First-principles data

| crystal | space group | theory | result |
|---|---|---|---|
| Sr2Te3Se3 | Cm | r²SCAN+rVV10 | unit-cell volume 461.3 Å³; number of formula units Z 2 |
| GaBSbAs | Pmm2 | PET-MAD-S 1.6 (machine-learned potential) | volume of the unit cell (Z = 1) 81.53 Å³ |